Simulation summary

orthorhombic Pd₆In₅Sn [Cmmm] by r²SCAN -> reflectivity (450 nm) 46 %, reflectivity (550 nm) 54 %, reflectivity (633 nm) 58 %, reflectivity (650 nm) 60 %
monoclinic Tl₂UF₇ [C2/c] by r²SCAN+U -> occupation n_5f per U atom 2.3, mean energy of the filled uranium 5f states measured from the valence band edge -2.16 eV, occupation n_2p per F atom 5.4, mean energy of the filled fluorine 2p states measured from the valence band edge -3.44 eV
cubic Ba₆ZrO₈ [Fm3̄m] by WC -> shear modulus (VRH average) 44.88 GPa, VRH Young's modulus 114.3 GPa, second-order elastic constant C11 149.7 GPa, second-order elastic constant C12 51.28 GPa, second-order elastic constant C44 42.22 GPa
tetragonal MgLa₂Cu₃Al₄ [P4̄m2] by MGGAC -> density of states N(E) averaged over approximately EF ± 0.2 eV 0.593 states/eV per atom
tetragonal GaAlSe₂ [I4/mcm], +0.5% biaxial strain in the (001) plane by PET-MAD-S 1.6 (machine-learned potential) -> E(ε) − E(0) 0.213 meV/atom, mean in-plane normal stress in the tension-positive convention 0.282 GPa
cubic Hf₂MoPt [Fm3̄m] by r²SCAN -> ΔHf -0.67 eV atom⁻¹
cubic Cs₂CdZnF₆ [Fm3̄m] by PBEsol -> compression modulus 69 GPa
wolframite-type MgWO₄ by r²SCAN+U -> ΔHf -2.60 eV atom⁻¹ [experimental value: formation enthalpy = -1515.9 kJ/mol, or -2.6185 eV/atom (298.15 K, emf)]